Simulation summary

DD-RSH-CAM gives a Br_Te center in ZrGeTe4 [Cmc21, #36] (4a (0, 0.22, 0.42)) (remark: further charges may be stable) a (+/0) thermodynamic transition level above the valence band edge of 0.66 eV and a (+/0) thermodynamic transition level below the conduction band edge of 0.02 eV. r²SCAN with HSE06 band edges predicts that a V_O center in barium zirconate [R-3c, #167] (remark: further charges may be stable) has a (2+/+) thermodynamic transition level above the valence band edge of 3.30 eV, a (2+/+) thermodynamic transition level below the conduction band edge of 1.41 eV, a (+/0) thermodynamic transition level above the valence band edge of 4.26 eV and a (+/0) thermodynamic transition level below the conduction band edge of 0.44 eV. r²SCAN with HSE06 band edges predicts that an O_i center in Y2Ba3O6 [I4/mmm, #139] (remark: further charges may be stable) has a (0/2-) thermodynamic transition level above the valence band edge of 1.10 eV and a (0/2-) thermodynamic transition level below the conduction band edge of 2.89 eV. HSE06 hybrid DFT predicts that an O_i center in zinc arsenate [P21/c, #14] has a (+/0) thermodynamic transition level above the valence band edge of 1.67 eV, a (+/0) thermodynamic transition level below the conduction band edge of 2.72 eV, a (0/2-) thermodynamic transition level above the valence band edge of 2.88 eV and a (0/2-) thermodynamic transition level below the conduction band edge of 1.50 eV. DD-RSH-CAM predicts that C on O's site in Bi2O3 [P21/c] (site 4e at 0.22 0.05 0.34) (remark: further charges may be stable) has a (4+/2-) thermodynamic transition level above the valence band edge of 2.76 eV and a (4+/2-) thermodynamic transition level below the conduction band edge of 1.13 eV. HSE06 hybrid DFT gives interstitial O in YSc3O6 [Ia-3] a (2+/+) thermodynamic transition level above the valence band edge of 0.59 eV, a (2+/+) thermodynamic transition level below the conduction band edge of 4.84 eV, a (+/0) thermodynamic transition level above the valence band edge of 0.86 eV, a (+/0) thermodynamic transition level below the conduction band edge of 4.57 eV, a (0/2-) thermodynamic transition level above the valence band edge of 1.97 eV and a (0/2-) thermodynamic transition level below the conduction band edge of 3.46 eV. r²SCAN+rVV10 with HSE06 band edges gives As on In's site in InGaAs2 [I-42d] a (2+/+) thermodynamic transition level above the valence band edge of 0.16 eV, a (2+/+) thermodynamic transition level below the conduction band edge of 0.70 eV, a (+/0) thermodynamic transition level above the valence band edge of 0.55 eV and a (+/0) thermodynamic transition level below the conduction band edge of 0.31 eV. HSE06 hybrid DFT gives a Li_Sr center in BiZnSr2P [P21/m, #11] (atomic position 2e: 0.19, 0.25, 0.39) a (0/-) thermodynamic transition level above the valence band edge of 0.00 eV and a (0/-) thermodynamic transition level below the conduction band edge of 0.84 eV. HSE06 hybrid DFT predicts that an O_i center in orthorhombic strontium zirconate [Pnma, #62] (remark: further charges may be stable) has a (2+/0) thermodynamic transition level above the valence band edge of 0.62 eV, a (2+/0) thermodynamic transition level below the conduction band edge of 4.70 eV, a (0/2-) thermodynamic transition level above the valence band edge of 2.76 eV and a (0/2-) thermodynamic transition level below the conduction band edge of 2.56 eV. HSE06 hybrid DFT gives interstitial H in OsSbSe [P21/c] a (+/0) thermodynamic transition level above the valence band edge of 1.27 eV, a (+/0) thermodynamic transition level below the conduction band edge of 0.52 eV, a (0/-) thermodynamic transition level above the valence band edge of 1.27 eV and a (0/-) thermodynamic transition level below the conduction band edge of 0.52 eV. HSE06 hybrid DFT predicts that a Sn_i center in foordite (tin niobate) has a (4+/2+) thermodynamic transition level above the valence band edge of 1.53 eV and a (4+/2+) thermodynamic transition level below the conduction band edge of 0.97 eV. HSE06 hybrid DFT predicts that a Fe_i center in tetragonal perovskite lead titanate (remark: further charges may be stable) has a (3+/2+) thermodynamic transition level above the valence band edge of 1.36 eV, a (3+/2+) thermodynamic transition level below the conduction band edge of 1.76 eV, a (2+/+) thermodynamic transition level above the valence band edge of 2.64 eV, a (2+/+) thermodynamic transition level below the conduction band edge of 0.48 eV, a (+/0) thermodynamic transition level above the valence band edge of 3.04 eV and a (+/0) thermodynamic transition level below the conduction band edge of 0.08 eV. r²SCAN with HSE06 band edges gives a N_O center in pyrite-type zinc peroxide a (+/0) thermodynamic transition level above the valence band edge of 0.77 eV, a (+/0) thermodynamic transition level below the conduction band edge of 3.70 eV, a (0/-) thermodynamic transition level above the valence band edge of 2.09 eV and a (0/-) thermodynamic transition level below the conduction band edge of 2.38 eV. r²SCAN with HSE06 band edges predicts that an Al_Sc center in AlScN2 [Pmc21, #26] (remark: Its formation energy is below zero at every Fermi level, so either the crystal takes up this defect in bulk, or a competing phase that would limit it isn't listed) has a (+/0) thermodynamic transition level above the valence band edge of 0.14 eV and a (+/0) thermodynamic transition level below the conduction band edge of 4.09 eV. HSE06 hybrid DFT predicts that a Mo_Te center in molybdenum ditelluride [P-6m2, #187] (Wyckoff position 2g (0, 0, 0.24)) (remark: further charges may be stable) has a (2+/+) thermodynamic transition level above the valence band edge of 0.15 eV, a (2+/+) thermodynamic transition level below the conduction band edge of 1.12 eV, a (+/0) thermodynamic transition level above the valence band edge of 0.21 eV, a (+/0) thermodynamic transition level below the conduction band edge of 1.07 eV, a (0/-) thermodynamic transition level above the valence band edge of 0.75 eV and a (0/-) thermodynamic transition level below the conduction band edge of 0.53 eV. r²SCAN with HSE06 band edges gives a Cr_i center in alpha-silicon nitride (remark: further charges may be stable) a (3+/2+) thermodynamic transition level above the valence band edge of 0.07 eV, a (3+/2+) thermodynamic transition level below the conduction band edge of 6.06 eV, a (2+/+) thermodynamic transition level above the valence band edge of 2.06 eV, a (2+/+) thermodynamic transition level below the conduction band edge of 4.08 eV, a (+/2-) thermodynamic transition level above the valence band edge of 5.36 eV and a (+/2-) thermodynamic transition level below the conduction band edge of 0.78 eV. DD-RSH-CAM predicts that a Cl_O center in BaGeOF4 [Pbcm, #57] has a (+/-) thermodynamic transition level above the valence band edge of 6.97 eV and a (+/-) thermodynamic transition level below the conduction band edge of 2.33 eV. DD-RSH-CAM predicts that a Nb_Zr center in TiZrCa2Si2O10 [P-1, #2] (remark: further charges may be stable) has a (+/0) thermodynamic transition level above the valence band edge of 4.82 eV and a (+/0) thermodynamic transition level below the conduction band edge of 2.12 eV. r2SCAN meta-GGA predicts that a Mo_Hf center in O45.45Hf18.18Si18.18N18.18 glass (mean across sites) (remark: the same calculation in HSE06 failed its lab check in oxides; a learned potential made the glass) has a (2+/+) thermodynamic transition level above the valence band edge of 0.64 eV, a (+/0) thermodynamic transition level above the valence band edge of 1.32 eV and a (0/-) thermodynamic transition level above the valence band edge of 2.25 eV. r²SCAN with HSE06 band edges gives a V_Te center in AlCuTeSe [Cc, #9] (remark: further charges may be stable) a (2+/0) thermodynamic transition level above the valence band edge of 0.54 eV, a (2+/0) thermodynamic transition level below the conduction band edge of 1.62 eV, a (0/2-) thermodynamic transition level above the valence band edge of 1.70 eV and a (0/2-) thermodynamic transition level below the conduction band edge of 0.46 eV. r2SCAN meta-GGA gives the Lu_Hf-Lu_Hf complex in baddeleyite-type hafnium oxide (remark: the host may rearrange around Lu_Hf–Lu_Hf(+1); a lower state of Lu_Hf–Lu_Hf(+1) may be missing; the host may rearrange around Lu_Hf–Lu_Hf(0)) a (+/0) thermodynamic transition level above the valence band edge of -0.06 eV. r²SCAN with HSE06 band edges predicts that a V_Ta center in Pt3Ta2Se8 [Pbam, #55] has a (+/0) thermodynamic transition level above the valence band edge of 0.35 eV, a (+/0) thermodynamic transition level below the conduction band edge of 0.82 eV, a (0/-) thermodynamic transition level above the valence band edge of 0.69 eV and a (0/-) thermodynamic transition level below the conduction band edge of 0.48 eV. HSE06 hybrid DFT predicts that a Tb_Ba center in fresnoite (TiBa2Si2O8) (remark: 4f levels left out) has a (+/0) thermodynamic transition level above the valence band edge of 4.69 eV and a (+/0) thermodynamic transition level below the conduction band edge of 1.15 eV. HSE06 hybrid DFT gives W vacancy in La6WO12 [R-3] a (3+/2+) thermodynamic transition level above the valence band edge of 0.76 eV, a (3+/2+) thermodynamic transition level below the conduction band edge of 3.81 eV, a (2+/0) thermodynamic transition level above the valence band edge of 1.62 eV, a (2+/0) thermodynamic transition level below the conduction band edge of 2.94 eV, a (0/2-) thermodynamic transition level above the valence band edge of 1.70 eV and a (0/2-) thermodynamic transition level below the conduction band edge of 2.87 eV.